First-principles data

At the the Bethe-Salpeter equation (on r2SCAN's bands) level, monoclinic NdO₉Ta₃ (space group P2₁/m, #11) shows a Bethe-Salpeter binding energy E_b of the first singlet exciton of 0.760 eV, a ΔE_ST of 124.9 meV and an energy spacing from the lowest singlet exciton (S_1) to the first nondark one of 148 meV.
According to the Bethe-Salpeter equation (on r2SCAN's bands), tetragonal BeCdS₂ (space group I-42d, #122) has a Bethe-Salpeter binding energy E_b of the first singlet exciton of 0.116 eV, an energy separation from S_1 to the first bright excitonic state of 0.000 meV, an energy spacing from the lowest singlet exciton (S_1) to the first nondark one of 0.000 meV, a total oscillator strength density of the lowest-lying bright exciton of 0.23 per nm³, a lowest bright exciton oscillator strength for optimally polarised light of 0.7 per nm³ and a ΔE_ST of 8.9 meV.
At the the Bethe-Salpeter equation (on r2SCAN's bands) level, monoclinic CsHgSb (space group C2/m, #12) shows a Bethe-Salpeter binding energy E_b of the first singlet exciton of 0.203 eV and a ΔE_ST of 8.8 meV.
According to the Bethe-Salpeter equation (on r2SCAN's bands), trigonal B₂O₆Rb₃Y (space group P-3m1, #164) has a Bethe-Salpeter binding energy E_b of the first singlet exciton of 0.747 eV, a ΔE_ST of 33.1 meV and an energy spacing from the lowest singlet exciton (S_1) to the first nondark one of 543 meV.